Al5InP3As3 [Cm, no. 8]; GFN1-xTB (tight binding); conventional cell volume (24 atoms) 532.3 Å³; volume per atom 22.18 Å³
LaScZn8Ga4 [C2/m]; r2SCAN+D3(BJ)-ATM; conventional cell volume 472.0 Å³; number of formula units Z 2
In (indium) [Im-3m, no. 229]; GGA-PBE; conventional cell volume 55.49 Å³; number of atoms in the cell 2
delafossite silver aluminum oxide [R-3m, no. 166]; GGA-PBE; conventional cell volume (hexagonal axes, Z = 3) 136.5 Å³; volume per atom 11.37 Å³
ordered In0.25Al0.75P0.25As0.75 [Pmm2, no. 25]; PET-OMat-S (machine-learned potential); conventional cell volume 193.3 Å³; number of atoms in the cell 8
ordered AlP0.75Sb0.25 [Amm2, no. 38]; HSE; conventional cell volume 359.6 Å³; number of atoms in the cell 16
CsZnTlH4 [I4mm, no. 107]; r²SCAN; conventional cell volume 240.9 Å³; number of formula units Z 2
AlInPSb [Cm, no. 8]; HSE; conventional cell volume 431.1 Å³; number of formula units Z 4